Calculated properties

* stannite-type Cu<sub>2</sub>ZnSiTe<sub>4</sub>, temperature: 600, bands: hse06, carriers: electrons, doping: 19: AMSET without the carriers' screening of phonons (r2SCAN's bands fitted to HSE06's, with spin-orbit coupling) inverse electron lifetime due to polar phonons in the impurity-free crystal at 600 K 25.9 per ps, thermoelectric power from AMSET for 10¹⁹ electrons/cm³ at 600 K -288 μV/K